Calculated properties

We ran r2SCAN on ordered V5Ge1.5Si1.5 (space group No. 42) and found that its energy above hull is 37 meV/atom, its cohesive energy is 5.02 eV/atom, its states at Fermi level is 0.39 per eV per atom, its unenhanced Sommerfeld coefficient is 7.36 mJ/(mol K²) and its density is 6.31 g/cm³.